Computed values

trigonal Cs3KNa2Bi2 intermetallic (P3m1) was studied in r²SCAN+rVV10, where its nearest-neighbour Na–Bi distance equals 3.36 angstrom, its nearest-neighbour K–Na distance equals 3.79 angstrom, its nearest-neighbour Cs–Na distance equals 3.89 angstrom, its nearest-neighbour Cs–Bi distance equals 3.90 angstrom and its nearest-neighbour Cs–K distance equals 3.95 angstrom.
orthorhombic Li5AlCl8 (lithium aluminum chloride) (Cmmm) was studied in DFT-r2SCAN, where its nearest-neighbour Al–Cl distance equals 2.33 angstrom and its nearest-neighbour Li–Cl distance equals 2.47 angstrom.
Within r²SCAN+rVV10, monoclinic Tl5At3Br2 (C2/m) is found to have a nearest-neighbour Tl–Br distance of 3.28 angstrom and a nearest-neighbour Tl–At distance of 3.51 angstrom.
monoclinic CsTlAgTe2 (cesium thallium silver telluride) (C2/m) was studied in r²SCAN+rVV10, where its nearest-neighbour Ag–Te distance equals 2.81 angstrom, its nearest-neighbour Tl–Te distance equals 2.98 angstrom and its nearest-neighbour Cs–Te distance equals 3.82 angstrom.
Within DFT-r2SCAN, orthorhombic Sc2CrC3 (scandium chromium carbide) (Pbam) is found to have a shortest C–C bond length of 1.48 angstrom, a nearest-neighbour Cr–C distance of 1.98 angstrom and a nearest-neighbour Sc–C distance of 2.22 angstrom.
Within DFT-r2SCAN, tetragonal RhPt3 intermetallic (I4/mmm) is found to have a shortest Pt–Pt bond length of 2.76 angstrom and a nearest-neighbour Rh–Pt distance of 2.76 angstrom.
triclinic V4O7F5 (P1) was studied in r²SCAN+U, where its nearest-neighbour V–O distance equals 1.61 angstrom and its nearest-neighbour V–F distance equals 1.88 angstrom.
tetragonal Ba2CaPd3Bi4 intermetallic (P-4m2) was studied in r²SCAN+rVV10, where its nearest-neighbour Pd–Bi distance equals 2.77 angstrom, its nearest-neighbour Ca–Bi distance equals 3.04 angstrom and its nearest-neighbour Ba–Bi distance equals 3.67 angstrom.
orthorhombic AgBiCo2F8 (silver bismuth cobalt fluoride) (Cmmm) was studied in r²SCAN+U, where its nearest-neighbour Co–F distance equals 2.01 angstrom, its nearest-neighbour Bi–F distance equals 2.27 angstrom and its nearest-neighbour Ag–F distance equals 2.34 angstrom.
NaHgPO4 (Cmcm) was studied in DFT-r2SCAN, where its nearest-neighbour P–O distance equals 1.53 angstrom, its nearest-neighbour Hg–O distance equals 2.09 angstrom and its nearest-neighbour Na–O distance equals 2.36 angstrom.
Within r²SCAN+rVV10, CeYC2Br2 (Cm) is found to have a shortest C–C bond length of 1.33 angstrom, a nearest-neighbour Y–C distance of 2.33 angstrom, a nearest-neighbour Ce–C distance of 2.40 angstrom, a nearest-neighbour Y–Br distance of 2.89 angstrom and a nearest-neighbour Ce–Br distance of 2.99 angstrom.
Within DFT-r2SCAN, monoclinic Ti2PdZn8 intermetallic (C2/m) is found to have a shortest Zn–Zn bond length of 2.56 angstrom, a nearest-neighbour Pd–Zn distance of 2.65 angstrom and a nearest-neighbour Ti–Zn distance of 2.71 angstrom.
Within r²SCAN+U, monoclinic Rb3NpF7 (rubidium neptunium fluoride) (Cm) is found to have a nearest-neighbour Np–F distance of 2.21 angstrom and a nearest-neighbour Rb–F distance of 2.73 angstrom.
Within DFT-r2SCAN, rhombohedral MgPt4Ga2Al intermetallic (R-3m) is found to have a nearest-neighbour Pt–Al distance of 2.44 angstrom, a nearest-neighbour Pt–Ga distance of 2.54 angstrom and a nearest-neighbour Mg–Pt distance of 2.81 angstrom.
Within r²SCAN+rVV10, tetragonal La2MgBi4 intermetallic (P-4m2) is found to have a nearest-neighbour Mg–Bi distance of 2.92 angstrom, a shortest Bi–Bi bond length of 3.17 angstrom and a nearest-neighbour La–Bi distance of 3.36 angstrom.
triclinic Ti3O5(SeO3) (P1) was studied in DFT-r2SCAN, where its nearest-neighbour Se–O distance equals 1.68 angstrom and its nearest-neighbour Ti–O distance equals 1.78 angstrom.
Within DFT-r2SCAN, monoclinic Ta9W intermetallic (P21/m) is found to have a nearest-neighbour Ta–W distance of 2.78 angstrom and a shortest Ta–Ta bond length of 2.82 angstrom.
Within DFT-r2SCAN, monoclinic Ti4Mo2Al3 intermetallic (C2/m) is found to have a nearest-neighbour Ti–Mo distance of 2.56 angstrom and a nearest-neighbour Mo–Al distance of 2.73 angstrom.
Within DFT-r2SCAN, rhombohedral ScInSeS (R3m) is found to have a nearest-neighbour Sc–S distance of 2.56 angstrom, a nearest-neighbour Sc–Se distance of 2.76 angstrom and a nearest-neighbour In–Se distance of 3.08 angstrom.
Within DFT-r2SCAN, monoclinic K2ReO4 (potassium rhenium oxide) (C2/m) is found to have a nearest-neighbour Re–O distance of 1.78 angstrom and a nearest-neighbour K–O distance of 2.69 angstrom.
Within DFT-r2SCAN, CaAg4Si2 (Cmmm) is found to have a shortest Si–Si bond length of 2.30 angstrom, a nearest-neighbour Ag–Si distance of 2.55 angstrom and a nearest-neighbour Ca–Si distance of 3.24 angstrom.
Within DFT-r2SCAN, rhombohedral Na6OsO6 (sodium osmium oxide) (R-3) is found to have a nearest-neighbour Os–O distance of 1.95 angstrom and a nearest-neighbour Na–O distance of 2.25 angstrom.
Within DFT-r2SCAN, tetragonal Y2Ni3CuSi4 (yttrium nickel copper silicide) (P-4m2) is found to have a nearest-neighbour Ni–Si distance of 2.30 angstrom, a nearest-neighbour Cu–Si distance of 2.35 angstrom and a nearest-neighbour Y–Si distance of 3.01 angstrom.
Within r²SCAN+U+rVV10, trigonal CsNiCoCl6 (cesium nickel cobalt chloride) (P312) is found to have a nearest-neighbour Co–Cl distance of 2.28 angstrom, a nearest-neighbour Ni–Cl distance of 2.39 angstrom and a nearest-neighbour Cs–Cl distance of 3.40 angstrom.
Within DFT-r2SCAN, FrNb3O8 (Cmcm) is found to have a nearest-neighbour Nb–O distance of 1.74 angstrom and a nearest-neighbour Fr–O distance of 3.11 angstrom.
tetragonal HfZrAuIn intermetallic (P4mm) was studied in DFT-r2SCAN, where its nearest-neighbour Hf–Au distance equals 2.93 angstrom, its nearest-neighbour Zr–Au distance equals 3.00 angstrom and its shortest In–In bond length equals 3.12 angstrom.
MnCoRhZn (F-43m) was studied in DFT-r2SCAN, where its nearest-neighbour Co–Zn distance equals 2.56 angstrom, its nearest-neighbour Mn–Co distance equals 2.56 angstrom and its nearest-neighbour Mn–Rh distance equals 2.56 angstrom.
tetragonal Sr3Sn4Sb (strontium tin antimonide) (I4/mcm) was studied in DFT-r2SCAN, where its shortest Sn–Sn bond length equals 2.96 angstrom and its nearest-neighbour Sr–Sb distance equals 3.20 angstrom.
tetragonal ScRh4CuAl2 intermetallic (P4/mmm) was studied in DFT-r2SCAN, where its nearest-neighbour Rh–Al distance equals 2.58 angstrom, its nearest-neighbour Rh–Cu distance equals 2.58 angstrom and its nearest-neighbour Sc–Rh distance equals 2.65 angstrom.
monoclinic Ba2Pd6GaSn intermetallic (C2/m) was studied in DFT-r2SCAN, where its nearest-neighbour Pd–Ga distance equals 2.52 angstrom, its nearest-neighbour Pd–Sn distance equals 2.64 angstrom and its nearest-neighbour Ba–Pd distance equals 3.26 angstrom.
rhombohedral Sc2Rh3In2 intermetallic (R-3m) was studied in DFT-r2SCAN, where its nearest-neighbour Sc–Rh distance equals 2.69 angstrom and its nearest-neighbour Rh–In distance equals 2.75 angstrom.
Within DFT-r2SCAN, orthorhombic MgPdZn2 intermetallic (Pmmn) is found to have a shortest Zn–Zn bond length of 2.68 angstrom, a nearest-neighbour Mg–Pd distance of 2.70 angstrom and a nearest-neighbour Pd–Zn distance of 2.70 angstrom.